Computed values

We ran DFT (r2SCAN) on SmCo3P2 [Pmmn] and found that its states at the Fermi level per eV per atom of its element (Sm 5d) is 0.48, its states at the Fermi level per eV per atom of its element (Co 3d) is 0.60 and its states at the Fermi level per eV per atom of its element (P 3p) is 0.20.
When CaLaAuIn [F-43m] is calculated with DFT (r2SCAN), the plasma frequency is 4.67 eV, the rms Fermi velocity is 5.73 ×10⁵ m/s and the resistivity times mean free path is 14.5 ×10⁻¹⁶ Ω m².